## CsOsP₂O₈ [P3̄]
r²SCAN results
valence-band hole effective mass within the ab plane: 3.5 m0

## TiBiSb [Fmmm]
r²SCAN results
ε2 at 3 eV excluding the intraband (Drude) term: 28
ε2 at 5 eV excluding the intraband (Drude) term: 10

## murdochite-type MnMg₆O₈
r²SCAN+U results
elastic shear modulus: 114 GPa
Young modulus: 274 GPa

## VAg₂LiS₄ [I4̄2m]
r²SCAN shifted to the HSE06 gap results
refractive index at 589 nm (E ⊥ c): 3.62
refractive index along the c axis at 589 nm: 4.34

## IrTlO₃ [R3̄]
r²SCAN+rVV10 results
free-carrier plasma frequency: 0.76 eV
√⟨v_F²⟩: 1.25 ×10⁵ m/s
resistivity–mean free path product (ρλ): 129 ×10⁻¹⁶ Ω m²
minimum plasma energy ħω_p: 0.32 eV
maximum plasma frequency: 0.90 eV
ρλ along the most favorable axis: 97.2 ×10⁻¹⁶ Ω m²

## VCdZnN₃ [Cm], on the lattice of ZnCdTaN3
PBEsol results
strong-absorption onset (α = 10 μm⁻¹): 1.850 eV
spectral reflectance at 589 nm: 38.42 %
RI at 589 nm: 3.990
imaginary part of the refractive index at 589 nm: 1.008
RI at 193 nm: 1.462
imaginary part of the refractive index at 193 nm: 1.857

## W₃VP₈ [Cm]
r²SCAN results
Bader partial charge averaged over V sites: 1.23 e
Bader partial charge averaged over W sites: 1.05 e
Bader partial charge averaged over P sites: -0.55 e

## Cu₁₀YBa [Pmmm]
r²SCAN results
optical reflectivity R at 450 nm: 51 %
optical reflectivity R at 550 nm: 55 %
optical reflectivity R at 633 nm: 62 %
optical reflectivity R at 650 nm: 64 %

## ordered Mg₀.₁₂₅Zn₀.₈₇₅S [I4̄2m]
PET-OMat-S+D3(BJ) (machine-learned potential) results
isotropic shear modulus μ (Hill approximation): 30.68 GPa
polycrystalline Young's modulus (Hill): 80.81 GPa
elastic stiffness constant C11: 97.83 GPa
elastic stiffness constant C12: 61.39 GPa
elastic stiffness constant C13: 61.16 GPa
elastic stiffness constant C33: 98.44 GPa

## ordered W₀.₅Mo₀.₅Se₂ [P6̄m2], Hᵢ, in the growth that favours it most
r²SCAN+rVV10 with HSE06 band edges results
remark: further charges may be stable
ΔEf(q = +1) with the Fermi energy at the VBM: 0.89 eV

## D019 Ir₃W [P6₃/mmc], Y_W, 1 in 6
r²SCAN results
density of states N(E) averaged over approximately EF ± 0.4 eV: 0.455 states/eV per atom

## PtMg₁₁La [C2/m]
r²SCAN results
DOS(EF) (with SOC): 0.49 per eV per atom
atomisation energy per atom including spin-orbit effects: 2.37 eV atom⁻¹

## C₁₀H₈CdClN₃S [P1̄]
r²SCAN+rVV10 results
elastic constant C44: 7.4 GPa
elastic constant C55: 4.9 GPa
elastic constant C66: 8.0 GPa
elastic constant C14: 0.6 GPa
elastic constant C15: 0.6 GPa
elastic constant C16: -1.4 GPa

## Ti₂TeS₆ [C2/m]
r²SCAN and r²SCAN+rVV10 results
high-frequency dielectric constant: 15.8
ionic part of the relative permittivity: 69.4
refractive index: 3.97
linear birefringence: 2.491
optical reflectivity at photon energies below Eg: 0.357
electronic contribution to the polarizability: 38.6 Å³ per formula unit

## Mn₂Y₃N₆ [I4/mmm]
r²SCAN results
Fermi-level density of states: 0.25 per eV per atom

## PdNi₆V [P4/mmm]
r²SCAN results
elastic constant C11: 345 GPa
elastic constant C12: 118 GPa
elastic constant C13: 189 GPa
elastic constant C33: 264 GPa
elastic constant C44: 129 GPa
elastic constant C66: 59.9 GPa